Computed values

formula & space group & theory & result \\
\hline
SrTe$_2$O$_5$ & No. 14 & r²SCAN & formation energy -1.7 eV/atom \\
Tl$_2$AgGeBr$_5$ & No. 36 & r2SCAN+rVV10 & electrons per atom (filled shells, Tl 6s) 2.0; band centre from the valence band top (filled shells, Tl 6s) -3.85 eV; electrons per atom (filled shells, Tl 6p) 0.8; electrons per atom (filled shells, Ag 4d) 9.9; band centre from the valence band top (filled shells, Ag 4d) -2.23 eV; electrons per atom (filled shells, Ge 4s) 1.9 \\
Rb$_3$Hg$_2$NiF$_9$ & No. 164 & r2SCAN+U & volume 17 Å³/atom \\
tantalum triselenide & No. 59 & r2SCAN+rVV10 & colour CIELAB (L*) 65; colour CIELAB (a*) 1; colour CIELAB (b*) -1; colour CIELAB (C*) 1 \\